Simulation summary

BaRu₆O₁₂ (P4/n, no. 85), neutral Ba-site vacancy (V_Ba), Ba-rich chemical potential, lattice site 2c, frac. coords. [0.25, 0.25, 0.71]
functional: r2SCAN
formation energy of the unrelaxed defect: 7.12 eV
total moment difference (final − initial): 0.0 μB

ZnGa₂Se₃S (P1, no. 1)
functional: r2SCAN
bulk modulus K: 46 GPa

SbAsP2 (Cm)
functional: r²SCAN+rVV10
d_NN(P–P): 2.20 Å
nearest-neighbour As–P distance: 2.40 Å
nearest-neighbour Sb–P distance: 2.55 Å

C₆H₃Li₂N₃O₇ (P2₁, no. 4)
functional: r²SCAN+rVV10 and r²SCAN
electron polaron coupling constant α: 7.10
hole Fröhlich coupling constant: 9.71
mean longitudinal optical phonon energy: 64 meV

ReCl₃ (R3̄m, no. 166), evaluated at temperature T = 300 K
functional: r²SCAN+rVV10
cubic anharmonicity of the forces at classical thermal amplitudes as a percentage of the harmonic term: 14
percentage contribution of four-phonon processes to the scattering of heat-carrying phonons: 10
percentage contribution of tunneling to thermal conductivity: 13

Cu₂GaAlO₂Se₂ (C2, no. 5)
functional: MACE-MPA-0 (machine-learned potential)
frequency of the lowest Γ-point optical mode (negative values denote imaginary frequencies): -77.46 cm-1

Cd₂TeS (Pmc2₁, no. 26)
functional: r2SCAN
density ρ: 5.32 g/cm3
formation energy ΔE_cp relative to the most competing phases: 41 meV/atom
E_coh: 2.49 eV atom⁻¹

BaTiS₄ (C2/c, no. 15)
functional: r²SCAN+rVV10 shifted to the HSE06 gap
computed absorption onset relative to the band gap: 0.19 eV
optical absorption edge at 10 μm⁻¹ (direct transitions only): 2.96 eV
direct optical absorption coefficient α at λ = 589 nm: 0.00 per μm
limiting efficiency of a 0.5-micrometre-thick solar cell based on the direct absorption spectrum: 12.4 %

Zr₄Ru₅In (P4/mmm, no. 123)
functional: r2SCAN
nearest-neighbour Zr–Ru distance: 2.75 Å
nearest-neighbour Ru–In distance: 2.83 Å

BaNi2Bi2 (I4/mmm)
functional: HSE06
computed E_gap: 0.00 eV

LaCuOS (P4/nmm, no. 129), Zr replacing La (Zr_La)
functional: HSE06
(+1/0) defect level above the top of the valence band: 1.61 eV
(+1/0) defect level below the bottom of the conduction band: 1.28 eV
(0/-1) defect level above the top of the valence band: 2.02 eV
(0/-1) defect level below the bottom of the conduction band: 0.88 eV

Ca₃Ge₂As₄ (P2₁/c, no. 14)
functional: r²SCAN+rVV10
static ε_r: 16.5

CaMgSe2 (R-3m)
functional: PBEsol+D3(BJ)
V/N: 21.8 Å3/atom

ZrFeP (P4/nmm, no. 129)
functional: r2SCAN
Im ε_inter at ħω = 0.5 eV: 56
Im ε_inter at ħω = 0.75 eV: 52
Im ε_inter at ħω = 1 eV: 46
Im ε_inter at ħω = 1.25 eV: 38
Im ε_inter at ħω = 1.5 eV: 30
Im ε_inter at ħω = 2 eV: 19

Ni₄IrPt₅ (P4/mmm, no. 123)
functional: r2SCAN
DOS at the Fermi level (SOC included): 1.16 per eV per atom
cohesive energy with SOC: 5.10 eV atom⁻¹

PdPtAl₃ (P3m1, no. 156)
functional: r2SCAN
average Bader volume of Pd: 27.1 Å3
average Bader volume of Pt: 32.1 Å3
average Bader volume of Al: 6.8 Å3

La₄Au₂O (Cmce, no. 64)
functional: r2SCAN
DOS at the Fermi level (SOC included): 0.90 per eV per atom

FeAl₆Si₂ (P6̄2m, no. 189)
functional: r2SCAN
density of states at the Fermi level: 0.19 per eV per atom

Ba₃Fe₂MoO₉ (P3̄m1, no. 164)
functional: r²SCAN+U
maximum integrated spin magnetization within an atomic sphere: 3.86 μB

CsRbAuBr (R3m, no. 160)
functional: r²SCAN+rVV10 shifted to the HSE06 gap
static refractive index n(0): 1.87
electronic part of the relative permittivity (ε_el): 3.50
RI at 589 nm: 1.96
long-wavelength Δn: 0.010
birefringence Δn at 589 nm: 0.025
ν_d: 12

Gd₂YTe₄ (P2/m, no. 10)
functional: HSE06
computed E_gap: 0.00 eV

Sr₃La(CN₂)₂F₅ (Cm, no. 8)
functional: r2SCAN
nearest-neighbour C–N distance: 1.23 Å
nearest-neighbour La–F distance: 2.44 Å
nearest-neighbour Sr–F distance: 2.47 Å

YSnGe (Cmcm, no. 63)
functional: r2SCAN
ΔH_f: -0.68 eV atom⁻¹

olivine-type NaGdGeO₄, evaluated at temperature T = 600 K
functional: r2SCAN
cubic anharmonicity of the forces at classical thermal amplitudes as a percentage of the harmonic term: 22
percentage contribution of four-phonon processes to the scattering of heat-carrying phonons: 11
percentage contribution of tunneling to thermal conductivity: 20

TlH₂F₃ (C2/c, no. 15)
functional: r2SCAN
distance to the convex hull: 2 meV/atom
E_coh: 3.35 eV atom⁻¹
density ρ: 5.64 g/cm3
formation enthalpy with spin-orbit coupling: -1.755 eV atom⁻¹

AgPdTe4 (P2/m)
functional: r²SCAN+rVV10
DOS at the Fermi level (SOC included): 0.48 per eV per atom

Ti₂Au₃ (P4/nmm, no. 129)
functional: r2SCAN
nearest-neighbour Ti–Au distance: 2.75 Å

Pb2Se11 (P1), level: amset-hse06, length: 12, thickness: 3, oxide: 0.7, gates: 2, supply: 0.6, off: -8
functional: HSE06
POP scattering rate of the carrier type with weaker POP scattering: 79.1 per ps

TaSbO₅ (Cc, no. 9)
functional: HSE06
computed E_gap: 4.19 eV

Zr₁₂TiIn₃ (P4/mmm, no. 123)
functional: r2SCAN
Drude plasma frequency: 2.61 eV
r.m.s. Fermi speed: 2.47 ×10⁵ m/s
resistivity–mean free path product (ρλ): 19.2 ×10⁻¹⁶ Ω m²
ω_p,min: 2.35 eV
maximum plasma energy ħω_p: 2.73 eV
product of resistivity and electron mean free path along the most favourable axis: 17.0 ×10⁻¹⁶ Ω m²

CsRbAs₂S₄ (C2, no. 5)
functional: r²SCAN+rVV10
EFG V_zz (Cs): 7.82 ×10²¹ V/m²
EFG asymmetry parameter η at the Cs site: 0.84
Cs NQCC (absolute value): 0.648 MHz
highest nuclear quadrupole resonance frequency of cesium: 0.129 MHz
EFG V_zz (Rb): 3.41 ×10²¹ V/m²
EFG asymmetry parameter η at the Rb site: 0.79

La₂WC₂ (P4₂/mnm, no. 136)
functional: r2SCAN
nearest-neighbour W–C distance: 2.07 Å
nearest-neighbour La–C distance: 2.55 Å